HSE gives Ba3SrV2O8 [Amm2] (remark: another spin order may be lower) a total magnetic moment of 2.00 μB per formula unit.
GGA-PBEsol gives hexagonal lutetium ruthenium boride (LuRu₃B₂) [P6/mmm] a net moment of 0.00 μB/formula unit.